{"compound": "B-ditantalum pentoxide", "space_group": "#15", "method": "DFT (PBEsol)", "cell volume [Å³]": 336.0, "number of formula units Z": 4}
{"compound": "four-layer hexagonal barium ruthenium trioxide", "method": "DFT (PBE)", "cell volume [Å³]": 282.4, "number of formula units Z": 4}
{"compound": "Ti3VO8", "space_group": "C2/m", "method": "SevenNet-l3i5 (machine-learned potential)", "cell volume (24 atoms) [Å³]": 254.7}
{"compound": "RuNb₅", "space_group": "#65", "method": "DFT (PBEsol)", "cell volume (Z = 2) [Å³]": 200.0}
{"compound": "Mg2Hg3SeTe4", "space_group": "R3m", "method": "MACE-MPA-0 (machine-learned potential)", "cell volume (hexagonal axes, 30 atoms) [Å³]": 1048}
{"compound": "SnPb3", "space_group": "I-42d", "method": "MS2", "cell volume [Å³]": 477.9, "number of formula units Z": 4}
{"compound": "Al7P4As2Sb", "space_group": "Cm", "method": "GFN1-xTB (tight binding)", "cell volume [Å³]": 610.9, "number of formula units Z": 2}
{"compound": "Al₂W₃Ti₃", "space_group": "#155", "method": "EAM (force field)", "cell volume (hexagonal axes) [Å³]": 417.2, "number of atoms in the cell": 24}
{"compound": "cubic antiperovskite SnCa₃O", "method": "r2SCAN meta-GGA", "cell volume (Z = 1) [Å³]": 112.4}
{"compound": "Al₂Ca₄Si₂O₁₁", "space_group": "#5", "method": "r2SCAN+rVV10", "cell volume [Å³]": 406.2, "number of formula units Z": 2}
{"compound": "ZnHgTe₂", "space_group": "#33", "method": "DFT (PBEsol)", "cell volume [Å³]": 495.2, "number of atoms in the cell": 16, "volume per atom [Å³]": 30.95}
{"compound": "RhNi₂Zr₅", "space_group": "#115", "method": "r2SCAN meta-GGA", "cell volume [Å³]": 144.5, "number of atoms in the cell": 8}
{"compound": "Sc3SiTe2", "space_group": "C2/m", "method": "r2SCAN meta-GGA", "cell volume [Å³]": 287.1, "number of formula units Z": 2}
{"compound": "antiperovskite AlLu₃C", "method": "HISS", "cell volume (5 atoms) [Å³]": 106.5, "volume per atom [Å³]": 21.29}
{"compound": "Ag₂Li", "space_group": "#191", "method": "r2SCAN meta-GGA", "cell volume [Å³]": 52.68, "number of formula units Z": 1}
{"compound": "RuNiYSi₂", "space_group": "#119", "method": "r2SCAN meta-GGA", "cell volume (Z = 2) [Å³]": 155.7, "volume per atom [Å³]": 15.57}